Task: estimate the r2SCAN+rVV10 with HSE06 band edges result for a gold(111) [Fm-3m]/Ga4GeO8(20-1) [C2/m] Schottky contact (remark: this method failed a lab check: a barrier's change between two metals on one substrate).
Answer: n-type SBH -0.0543 eV and p-type SBH 4.30 eV

Q: What does r²SCAN give for Mg6RhAu3 [P21/m]?
A: The orbital-resolved DOS at E_F for Rh 4d (eV⁻¹ per Rh atom) is 0.38 and the orbital-resolved DOS at E_F for Au 5d (eV⁻¹ per Au atom) is 0.041.

Task: estimate the r2SCAN+rVV10 result for tetragonal K2HfBr5Cl [I4mm].
Answer: electron DOS effective mass 2.9 m₀, effective DOS N_c (T = 300 K) 1.2e+20 cm⁻³, energy offset of the second conduction band from the first 0.02 eV, hole mass 1.4 m₀, m_h* (DOS) 4.3 m₀ and valence band effective density of states N_v at 300 K 2.3e+20 cm⁻³

Task: estimate the r²SCAN result for β-LiGaO2.
Answer: average sound velocity v_m 3.85 km/s, maximum sound velocity over all directions 6.56 km/s, speed of the slowest acoustic mode in its slowest direction 3.24 km/s, polycrystalline specific acoustic impedance ρv_L 26.1 MRayl and Cahill minimum thermal conductivity κ_min at 300 K 1.25 W/m-K

Task: estimate the HSE06+SOC result for valence-band holes in rhombohedral alite (Ca3SiO5).
Answer: peak thermoelectric power factor per relaxation time at 300 K 8.1 ×10¹⁰ W/(m K² s), peak thermoelectric power factor per relaxation time at 600 K 9.7 ×10¹⁰ W/(m K² s) and peak thermoelectric power factor per relaxation time at 900 K 11 ×10¹⁰ W/(m K² s)

Q: What does rVV10 give for monoclinic C6H7N3O3 [P2_1/c] (under biaxial strain of +1.6% in the (001) plane, other dimensions fixed)?
A: The strain energy is 0.869 meV/atom and the ⟨σ_∥⟩ (tension positive) is 0.888 GPa.

Task: estimate the HSE06 result for the (021) facet of monoclinic Ca3SiN3F [C2/c] (top layer a half layer of Ca2N2, then Ca, from the bulk band edges).
Answer: surface ionization energy 3.45 eV

Q: What does r²SCAN give for rhombohedral Nb2Ru3Sn2 [R3m]?
A: The nearest-neighbour Nb–Ru distance is 2.66 Å and the nearest-neighbour Ru–Sn distance is 2.66 Å.

Task: estimate the r2SCAN+rVV10 and r2SCAN result for Hg3BeTe4 [I-42m].
Answer: maximum clamped-film piezoelectric constant e_31,f 0.22 C/m2 and maximum energy harvesting figure of merit 0.3 GPa

Task: estimate the r²SCAN result for orthorhombic La4Zn5P [Cmcm] (remark: the magnetic order is undecided).
Answer: largest atomic magnetic moment 0.22 μB, μ_0M 0.06 T and abs(P(E_F)) 15 %

Task: estimate the r2SCAN+U result for Ba3MnGe2O8 [P-3m1].
Answer: electron DOS effective mass 0.39 m₀, effective DOS N_c (T = 300 K) 6.1e+18 cm⁻³, energy of the next same-spin conduction band above the lowest conduction band 1.03 eV, hole mass 3.3 m₀, m_h* (DOS) 7.7 m₀ and valence band effective density of states N_v at 300 K 5.4e+20 cm⁻³

Task: estimate the r2SCAN with HSE06 band edges result for the H_i defect in tetragonal CuHg2GaS4 [I-4].
Answer: (1+/0) level relative to the valence band maximum 0.97 eV and (1+/0) level's depth below the conduction band minimum 0.00 eV

Q: What does r²SCAN give for Pd15BeZnBi7 [P1]?
A: The E_form is -0.24 eV atom⁻¹.

Task: estimate the r2SCAN+SOC result for tetragonal Mg3P2 [P4_2/nmc].
Answer: energy separation of the spin-split valence bands 0.00 meV, linear spin-splitting coefficient for holes 0.00 eV Å, conduction-band spin splitting Δ_c 0.00 meV and linear spin-splitting coefficient of the conduction band 0.00 eV Å

Task: estimate the r²SCAN result for trigonal GaAl2PAs2 [P3m1] (under 1 GPa pressure).
Answer: lowest zone-center optical phonon frequency (negative if imaginary) 64.16 cm-1, average lattice thermal conductivity at 300 K 39.14 W/m-K, κ_L perpendicular to c at 300 K 44.59 W/m-K, lattice contribution to the c-axis thermal conductivity at 300 K 28.23 W/m-K and κ_l,avg (300 K, no isotope scattering) 39.66 W/m-K

Q: What does r²SCAN give for monoclinic Zn2HfO4 [C2/m]?
A: The slope of E_g versus pressure is 16.4 meV/GPa, the theoretical band gap volume deformation potential is -1.39 eV, the theoretical a_V (lowest direct gap) is -1.39 eV and the bulk modulus (K) is 84.8 GPa.

Q: What does r²SCAN give for LaAg2CuF8 [P-1]?
A: The elastic modulus c45 is -6.9 GPa, the elastic modulus c46 is -3.5 GPa and the elastic modulus c56 is 0.7 GPa.

Task: estimate the r2SCAN+rVV10 result for tetragonal BaAgAuSb2 [I-4m2].
Answer: unscreened Drude plasma frequency ħω_p 2.73 eV, lowest plasmon energy 11.14 eV, percentage of solar radiation absorbed by an opaque slab 51 %, luminous transmittance T_lum for a 10 nm thin film 28 %, width of the energy range where the principal components of Re ε differ in sign 0.00 eV and average imaginary part of the interband relative permittivity (800–2500 nm) 19

Task: estimate the DD-RSH-CAM result for O vacancy in Bi14Mo5O36 [C2] (site 4c at 0.12 0.78 0.02) (remark: further charges may be stable).
Answer: (2+/1+) level relative to the valence band maximum 3.21 eV and (2+/1+) level's depth below the conduction band minimum 1.10 eV

Q: What does PET-MAD-S 1.6 (machine-learned potential) give for SrPt2Zn3 [P6/mmm] (+3.38% shear strain between [11-20] and [1-100])?
A: The lowest zone-center optical phonon frequency (negative if imaginary) is 85.98 cm-1.

Q: What does r²SCAN give for Ru2TaGe [I4/mmm]?
A: The 400–700 nm absorption cross section per volume of a sphere in water in the small-particle limit is 5.3 μm²/μm³ and the 700–1350 nm absorption cross section per volume of a sphere in water in the small-particle limit is 3.6 μm²/μm³.

Task: estimate the r²SCAN result for Sr2PdIn2Sn4 [I4/mmm].
Answer: unscreened Drude plasma frequency ħω_p 4.64 eV, lowest of the three principal unscreened plasma energies 3.92 eV, lowest plasmon energy 11.86 eV, localized surface plasmon resonance quality factor −ε_1/ε_2 at 633 nm 0.34, percentage of solar radiation absorbed by an opaque slab 32 % and luminous transmittance T_lum for a 10 nm thin film 20 %

Task: estimate the r²SCAN result for trigonal Sr2Ga3Si4 [P-3m1].
Answer: cell volume per atom 24.4 Å³/atom

Q: What does r²SCAN give for V5Ru4Rh [P4/mmm]?
A: The Curie temperature is 545 K, the T_MF is 641 K, the Curie–Weiss temperature is 640 K and the bandwidth of spin-wave excitations is 671 meV.